Calculated properties

| compound | symmetry | case | method | result |
|---|---|---|---|---|
| eitelite Na2Mg(CO3)2 | - | - | r²SCAN | net moment 0.00 μB/atom |
| Ti2TaRu3 | P4/mmm | - | PBE | density of states within about 0.4 eV of the Fermi level 0.543 states/eV per atom |
| Hf3MoSi4 | Pm | - | r²SCAN | net moment 0.09 μB/atom |
| altaite (PbTe) | - | temperature: 600, bands: hse06 | Boltzmann transport with scattering in proportion to the density of states (r²SCAN's bands fitted to HSE06's, with spin-orbit coupling) | Seebeck coefficient without doping at 600 K, with scattering in proportion to the density of states -143 μV/K |